Calculated properties

r2SCAN+rVV10 predicts that PdGe$_{3}$Te$_{4}$ (space group Imm2) has a formation energy of -0.1 eV per atom.
GGA-PBEsol gives Ga2Al3P2Sb3 (space group R3m) a formation energy of -0.2 eV per atom.
r²SCAN gives Al$_{5}$RhCa (space group P4/mmm) a formation energy of -0.5 eV per atom.
r²SCAN gives V$_{2}$RaO$_{6}$ (space group C222) a formation energy of -2.8 eV per atom.